Cs4BeP2 in R-3m by MACE-MPA-0 (machine-learned potential) → lowest optical phonon frequency at Γ (imaginary shown as negative) 35.28 cm^-1
Y2Pd2Cu3 in C2/m by r2SCAN → bulk modulus K 108 GPa
carbon in Fd-3m, substitutional In atom by r2SCAN with HSE06 band edges → unpaired electron number in the q = +1 state 2, unpaired electron number in the q = 0 state 1, unpaired electron number in the q = -1 state 0.00
cubic CsHgCl3 by MACE-MPA-0 (machine-learned potential) (remark: without LO-TO splitting) → top zone-centre optical mode 187 cm^-1
Mg2Rh3In in Cmmm, -2.25% strain along the [100] axis, no transverse cell relaxation by r2SCAN → electronic DOS in a window of about ±0.2 eV centered on the Fermi energy 0.362 states/eV per atom, ΔE vs. the undeformed cell 6.374 meV atom⁻¹, uniaxial stress (tension positive) -6.120 GPa
niobium monoxide in P4/nmm by PBEsol → lowest optical phonon frequency at Γ (imaginary shown as negative) -213.9 cm^-1
MnAu2Ag6 in C2/m by PBEsol → theoretical bandgap energy 0.00 eV
Hf3Rh2In3 in P-62m by r2SCAN → EPC constant λ 0.32, percentage of the electron-phonon coupling constant λ from the three lowest branches 21 %, superconducting critical temperature T_c 0.00 K, anisotropic T_c 0.00 K, renormalized Sommerfeld coefficient γ_0(1 + λ_ep) 10 mJ/(K² mol of formula units), density of states at the Fermi level for both spins 0.41 per eV per atom
Sc2Ir6B in Fm-3m by r2SCAN → bulk modulus K 269 GPa
defect chalcopyrite manganese gallium selenide, for T = 300 K by r2SCAN → a-axis lattice thermal conductivity 5.7 W/(m·K), κ_ph ∥ b 5.7 W/(m·K), c-axis lattice thermal conductivity 8.0 W/(m·K)
AgC2O2 in P21/c by PBEsol → ε_∞ (isotropic average) 4.633, zero-frequency electronic refractive index (directional average) 2.153
ZnInAlTe3Se in P1, hole carriers by HSE06 with spin–orbit coupling → Seebeck coefficient S at T = 600 K and doping concentration 1e+18 cm⁻³ 532 uV/K, Seebeck coefficient S at T = 600 K and doping concentration 1e+19 cm⁻³ 339 uV/K, Seebeck coefficient S at T = 600 K and doping concentration 1e+20 cm⁻³ 182 uV/K, Seebeck coefficient S at T = 600 K and doping concentration 1e+21 cm⁻³ 92 uV/K
Al4CO4 in Cmc21 by HSE06 → theoretical bandgap energy 5.18 eV
Y3Pt12Sn in P4/mmm, neutral O interstitial, 32-atom cell by LDA → electronic DOS in a window of about ±0.4 eV centered on the Fermi energy 0.562 states/eV per atom
Er4Ir7Ge6 in Im-3m by r2SCAN (remark: metallic, and in good metals electrons carry most of the heat) → ratio of bulk modulus to shear modulus 1.64, longitudinal sound velocity 4.78 km s⁻¹, transverse elastic wave velocity v_t 2.77 km s⁻¹, average sound speed v_avg 3.07 km s⁻¹, θ_Debye 357 K, minimum lattice thermal conductivity 0.87 W/(m·K)
La2Pd3AlSi4 in P-4m2 by r2SCAN → La 5d PDOS at E_F (states/eV/La atom) 0.52, La 4f PDOS at E_F (states/eV/La atom) 0.089, Pd 4d PDOS at E_F (states/eV/Pd atom) 0.18, Al 3p PDOS at E_F (states/eV/Al atom) 0.12, Si 3p PDOS at E_F (states/eV/Si atom) 0.29
SrCu2Zn in R-3m by r2SCAN → Sr 4d PDOS at E_F (states/eV/Sr atom) 0.54, Cu 3d PDOS at E_F (states/eV/Cu atom) 0.078, Zn 3d PDOS at E_F (states/eV/Zn atom) 0.009
zinc indium sulfide in R3m by r2SCAN+rVV10 and r2SCAN → Fröhlich coupling constant α for electrons 0.528, electron-polaron binding energy E_b 17 meV, polaron mass for electrons 0.18 m₀
amorphous Al53Y47 oxynitride with 39% N by r2SCAN+rVV10 (remark: a learned potential made the glass; this method failed its lab check; its conductivities tend to be low) → AF thermal conductivity at 600 K 1.08 W/(m·K)
Y2NaAgS4 in Pm by TASK → hole effective mass (harmonic mean over directions) 1.176 m₀
SrCaSe2(10-17) slab in R-3m, terminated by half a layer of Sr over Se by r2SCAN+rVV10 → mean in-plane tensile surface stress 0.3 N/m
MgGa2GeO6 in C2/c by HSE06 → theoretical smallest direct gap 4.08 eV, theoretical E_g^SOC 4.08 eV
MgHgS2 in P3m1, F on S's site, site 1b at 1/3 2/3 0.1, in the growth that favours it most by r2SCAN with HSE06 band edges → defect formation energy at mid-gap 1.25 eV
SnV4O12 in C2, electron carriers by r2SCAN with spin–orbit coupling (remark: The electrons are so heavy that they may hop rather than move in bands, which the calculation assumes) → Seebeck coefficient S at T = 300 K and doping concentration 1e+18 cm⁻³ -744 uV/K, Seebeck coefficient S at T = 300 K and doping concentration 1e+19 cm⁻³ -546 uV/K, Seebeck coefficient S at T = 300 K and doping concentration 1e+20 cm⁻³ -348 uV/K, Seebeck coefficient S at T = 300 K and doping concentration 1e+21 cm⁻³ -148 uV/K